Computed values

| Crystal | Space group | Method | Remark | Result |
|---|---|---|---|---|
| Ti2Fe4GeSi | P4/mmm, #123 | PBEsol | - | cell volume (8 atoms) 91.12 Å³ |
| NaTlZn2P2 | P-3m1 | r2SCAN | - | unit cell volume 131.3 Å³; number of formula units Z 1; volume per atom 21.89 Å³ |
| Mg3ZnO4 | Pm-3m | PBE+D4 | - | unit cell volume 76.33 Å³; number of formula units Z 1 |
| Li4Au2GaPb | R3m | PBEsol | - | volume of the conventional unit cell (hexagonal axes, Z = 3) 394.9 Å³ |
| Ba2HfTe2Se2 | Pnma, #62 | r²SCAN+rVV10 | - | cell volume (Z = 4) 999.3 Å³ |
| KNa4Cl5 | C2/m, #12 | r²SCAN+rVV10 | - | conventional cell volume 466.0 Å³; number of formula units Z 2 |
| PbSe | I4/mmm | BEEF-vdW | - | volume of the conventional unit cell 123.8 Å³; number of atoms in the cell 4; volume per atom 30.94 Å³ |
| Sn2GeC5 | Pmm2, #25 | PBE | - | unit cell volume (8 atoms) 125.0 Å³ |
| Fe2SnSi | P4/mmm | PBEsol | - | unit cell volume (4 atoms) 49.97 Å³ |
| ZrVAg | P4/nmm, #129 | PET-OMat-S (machine-learned potential) | - | conventional cell volume 108.7 Å³; number of formula units Z 2; volume per atom 18.11 Å³ |
| HfPdTe2S2 | P2/m, #10 | r2SCAN | - | unit cell volume 145.1 Å³; number of formula units Z 1 |
| ZrS2 | P42/nmc | PBEsol | - | volume of the unit cell 120.2 Å³; number of atoms in the cell 6 |
| BaSr2Bi2 | P-3m1, #164 | r2SCAN | doubtful: two programs disagree under PBEsol | volume of the unit cell 223.9 Å³; number of formula units Z 1 |
| Ga6AlN3Sb4 | R3m, #160 | PBEsol | - | unit cell volume (hexagonal axes) 862.0 Å³; number of atoms in the cell 42 |
| SrAlS2F | P4/mmm | LDA | - | volume of the conventional unit cell 85.81 Å³; number of formula units Z 1 |
| YZr3Rh3PtSb4 | R3m, #160 | r2SCAN | - | unit cell volume (hexagonal axes, 36 atoms) 774.7 Å³ |
| SiGe | Cc | GFN1-xTB (tight binding) | - | volume of the conventional unit cell 739.7 Å³; number of formula units Z 16; volume per atom 23.11 Å³ |
| TaAu6Al | P4/mmm, #123 | HSE06 | - | unit-cell volume 139.0 Å³; number of atoms in the cell 8 |
| In3GaN4 | P3m1, #156 | GFN1-xTB (tight binding) | - | unit-cell volume (8 atoms) 129.1 Å³ |
| La2Cu2I | R-3m, #166 | PBE | - | conventional cell volume (hexagonal axes, Z = 3) 421.1 Å³ |
| rutile RuO2 | - | MACE-MPA-0 (machine-learned potential) | - | unit cell volume (6 atoms) 65.83 Å³; volume per atom 10.97 Å³ |
| Cd2HgSe2Te | Cm | r2SCAN | - | conventional cell volume 372.8 Å³; number of atoms in the cell 12 |
| Rh | R-3m, #166 | GFN1-xTB (tight binding) | - | cell volume (hexagonal axes, 9 atoms) 129.0 Å³; volume per atom 14.33 Å³ |
| GaSc3O6 | R3, #146 | LDA | - | volume of the unit cell (hexagonal axes, 30 atoms) 321.9 Å³ |
| Li2Ca2SbBi | P-6m2 | PBEsol | - | cell volume V 147.4 Å³; number of formula units Z 1; volume per atom 24.56 Å³ |
| Tl4HgTe3 | I4/mcm | r2SCAN | - | cell volume 1010 Å³; number of atoms in the cell 32 |
| cubic HfO2 | - | PBEsol | - | volume of the conventional unit cell (Z = 4) 126.5 Å³; volume per atom 10.54 Å³ |
| TlBi | Pm-3m, #221 | r2SCAN | - | unit-cell volume 61.66 Å³; number of atoms in the cell 2 |
| HgPb3S2Se2 | Pmm2, #25 | BEEF-vdW | - | cell volume V (Z = 1) 232.3 Å³ |
| HfNbMnFe | F-43m | PBEsol | - | volume of the unit cell 230.6 Å³; number of formula units Z 4 |
| Nd2Mn2In | P4/mbm, #127 | PBE | - | unit cell volume (10 atoms) 237.6 Å³; volume per atom 23.76 Å³ |
| CuTaRe2S4 | P-1, #2 | r2SCAN | - | cell volume V (Z = 2) 274.9 Å³ |